Calculated properties

Formula; Symmetry; Case; Method; Remark; Effective mass of electrons [m_0]
monoclinic C10H8CdN2O2S2; #14; -; r2SCAN+rVV10; -; 7.10
monoclinic TiZrO4; #12; +3% uniaxial deformation along [001]; GGA-PBEsol; doubtful; 3.54
trigonal MgZnS2; #156; superlattice, 3/3 stacking; HISS; -; 0.25
ZnV2O4; I41/a; -; r2SCAN+U; -; 13.00
orthorhombic C5H3ClCuN2O2; #57; -; r2SCAN+rVV10; -; 4.90
orthorhombic Ag2HgSiS4; #31; -; r2SCAN meta-GGA; -; 0.20
tetragonal Rb2GeClBr5; #107; +1.6% isotropic strain within the (001) plane; GLLB-SC; -; 0.54
monoclinic Ba3CrTi2O9; #12; -; r2SCAN+U; -; 0.95